Simulation summary

Q: What does r2SCAN meta-GGA give for BaNd2CoS5 (I4/mcm) (remark: 4f levels left out; 4f moments left out)?
A: The first-order pressure coefficient of the electronic gap is -35.3 meV/GPa, the theoretical band gap volume deformation potential is 2.37 eV, the theoretical derivative of the smallest direct gap with respect to ln V is 1.86 eV, the normalized volume derivative of the magnetic moment, (V/M)(dM/dV) is 0.15 and the bulk modulus is 67.1 GPa.